DFT results

SnCd2As4 (Pnma)
functional: r2SCAN+rVV10
K/G: 2.38
longitudinal sound velocity v_L: 3.59 km/s
shear sound velocity: 1.86 km/s
v_m: 2.08 km/s
T_Debye: 210 K
minimum phonon thermal conductivity: 0.47 W m⁻¹ K⁻¹